Computed values

ZnCuCa₃ (C2/m, no. 12) by r2SCAN -> formation energy relative to the convex hull 51 meV/atom, cohesive energy per atom 2.42 eV/atom, DOS(E_F) 0.73 per eV per atom, γ_band 8.65 mJ/(mol K²), ρ 2.98 g/cc
Cu₂Pt₄La₃ (C2/m, no. 12) by r2SCAN -> formation energy relative to the convex hull 52 meV/atom, cohesive energy per atom 5.63 eV/atom, DOS(E_F) 0.43 per eV per atom, γ_band 9.18 mJ/(mol K²), ρ 11.15 g/cc, E_form (SOC) -0.893 eV/atom
FeTb₃B₇ (Cmcm, no. 63) by r2SCAN -> formation energy relative to the convex hull 12 meV/atom, DOS(E_F) 0.18 per eV per atom, γ_band 4.7 mJ/(mol K²), ρ 8.02 g/cc, net magnetic moment excluding 4f moments 0.58 μB per formula unit
Ag₂Pd₂Sr₃Ge₄ (Immm, no. 71) by r2SCAN -> formation energy relative to the convex hull 28 meV/atom, cohesive energy per atom 3.77 eV/atom, DOS(E_F) 0.48 per eV per atom, γ_band 12.4 mJ/(mol K²), ρ 6.44 g/cc
Pd2CuZn6 (P6/mmm) by r2SCAN -> formation energy relative to the convex hull 94 meV/atom, cohesive energy per atom 2.57 eV/atom, DOS(E_F) 0.32 per eV per atom, γ_band 6.84 mJ/(mol K²), ρ 9.00 g/cc
Zn₄VTi (P4/mmm, no. 123) by r2SCAN -> formation energy relative to the convex hull 64 meV/atom, cohesive energy per atom 2.68 eV/atom, DOS(E_F) 0.31 per eV per atom, γ_band 4.38 mJ/(mol K²), ρ 7.02 g/cc
Mg6Ga5Sn (Cmmm) by r2SCAN -> formation energy relative to the convex hull 74 meV/atom, cohesive energy per atom 2.42 eV/atom, DOS(E_F) 0.34 per eV per atom, γ_band 9.5 mJ/(mol K²), ρ 4.40 g/cc, E_form (SOC) -0.114 eV/atom
NiMnScP₂ (I4̄m2, no. 119) by r2SCAN -> formation energy relative to the convex hull 170 meV/atom, cohesive energy per atom 4.63 eV/atom, DOS(E_F) 0.32 per eV per atom, γ_band 3.85 mJ/(mol K²), ρ 5.41 g/cc
Zn₃Ir₂RhY₃ (P6̄2m, no. 189) by r2SCAN -> formation energy relative to the convex hull 7 meV/atom, cohesive energy per atom 4.80 eV/atom, DOS(E_F) 0.43 per eV per atom, γ_band 9.09 mJ/(mol K²), ρ 9.32 g/cc, E_form (SOC) -0.728 eV/atom
Pt₇Ca₂BaB₂ (R3̄m, no. 166) by r2SCAN -> formation energy relative to the convex hull 72 meV/atom, cohesive energy per atom 5.67 eV/atom, DOS(E_F) 0.23 per eV per atom, γ_band 6.6 mJ/(mol K²), ρ 12.91 g/cc, E_form (SOC) -0.775 eV/atom
Sn₃InNi₄Ca₂ (P4̄m2, no. 115) by r2SCAN -> formation energy relative to the convex hull 32 meV/atom, cohesive energy per atom 3.87 eV/atom, DOS(E_F) 0.59 per eV per atom, γ_band 13.8 mJ/(mol K²), ρ 6.62 g/cc, E_form (SOC) -0.378 eV/atom
CuScP₂ (P4/nmm, no. 129) by r2SCAN -> formation energy relative to the convex hull 42 meV/atom, cohesive energy per atom 4.56 eV/atom, DOS(E_F) 0.19 per eV per atom, γ_band 1.84 mJ/(mol K²), ρ 4.72 g/cc